[r2SCAN meta-GGA] Ti8InSb2 in C2/m: volume of the conventional unit cell = 409.6 Å³, number of atoms in the cell = 22, volume per atom = 18.62 Å³
[PET-OMat-S (machine-learned potential)] Pt2NiPdGe2 in P-4m2: volume of the conventional unit cell = 89.38 Å³, number of atoms in the cell = 6
[HSE06 hybrid DFT] indium gallium zinc oxide (InGaZnO4) in R3m: volume of the conventional unit cell (hexagonal axes) = 246.0 Å³, number of formula units Z = 3, volume per atom = 11.72 Å³
[r2SCAN+rVV10] Sn4SiSe6 in Cc: volume of the conventional unit cell (44 atoms) = 1328 Å³, volume per atom = 30.19 Å³
[r2SCAN+D4] CuScGaF7 in P-1: volume of the conventional unit cell (20 atoms) = 272.4 Å³
[r2SCAN meta-GGA] TcPdO4 in P21/c: volume of the conventional unit cell (12 atoms) = 130.8 Å³, volume per atom = 10.90 Å³
[r2SCAN meta-GGA] AcN in Fm-3m: volume of the conventional unit cell = 169.4 Å³, number of atoms in the cell = 8
[DFT (PBE)] V2ZrSi2 in I4/mmm: volume of the conventional unit cell = 154.2 Å³, number of formula units Z = 2
[r2SCAN+rVV10] CuPdGaGeSe4 in I-4: volume of the conventional unit cell = 359.2 Å³, number of atoms in the cell = 16
[MS2] MgZn2-type HfMn2: volume of the conventional unit cell (Z = 4) = 171.5 Å³, volume per atom = 14.29 Å³
[HSE06 hybrid DFT] YNiAl4Ge2 in R-3m: volume of the conventional unit cell (hexagonal axes) = 442.7 Å³, number of atoms in the cell = 24
[HSE06 hybrid DFT] TlAgO2 in R-3m: volume of the conventional unit cell (hexagonal axes, 12 atoms) = 194.5 Å³, volume per atom = 16.21 Å³
[MEAM (force field)] Mn3Fe5 in R-3m (remark: not the ground state): volume of the conventional unit cell (hexagonal axes) = 288.8 Å³, number of formula units Z = 3
[GFN1-xTB (tight binding)] InGaAl6P4As4 in Imm2: volume of the conventional unit cell (32 atoms) = 708.7 Å³
[PET-OMAD-S (machine-learned potential)] YLa in P-3m1: volume of the conventional unit cell (Z = 2) = 130.6 Å³
[r2SCAN+D4] La2HPO2 in Cmcm: volume of the conventional unit cell (Z = 4) = 425.8 Å³
[DFT-LDA] anatase-type zirconium(IV) oxide: volume of the conventional unit cell = 166.6 Å³, number of formula units Z = 4
[optPBE-vdW] BeZnTe2 in P3m1: volume of the conventional unit cell (Z = 1) = 105.8 Å³
[r2SCAN meta-GGA] CaRh6As4 in P-6m2: volume of the conventional unit cell (11 atoms) = 170.7 Å³, volume per atom = 15.52 Å³
[r2SCAN meta-GGA] Tl2Cu2SnS4 in Ibam: volume of the conventional unit cell = 828.4 Å³, number of atoms in the cell = 36, volume per atom = 23.01 Å³
[HSE06 hybrid DFT] Pb4SnSe4Te in Cm: volume of the conventional unit cell = 598.1 Å³, number of formula units Z = 2
[r2SCAN+rVV10] Ba6PTe2I3 in C2/m: volume of the conventional unit cell = 993.8 Å³, number of atoms in the cell = 24
[r2SCAN meta-GGA] Sr8Ni4O15 in C2/m: volume of the conventional unit cell (Z = 2) = 709.0 Å³
[DFT (PBEsol)] Ti6CrMn5 in Cmmm: volume of the conventional unit cell = 309.0 Å³, number of formula units Z = 2, volume per atom = 12.87 Å³